Computed values

PET-MAD-S 1.6 (machine-learned potential) gives Al3GaIn3N7 in Cm a volume of the conventional unit cell of 352.2 Å³ and a number of atoms in the cell of 28.
PET-OMat-S (machine-learned potential) gives LaCuP in Cmcm a volume of the conventional unit cell of 240.6 Å³ and a number of formula units Z of 4.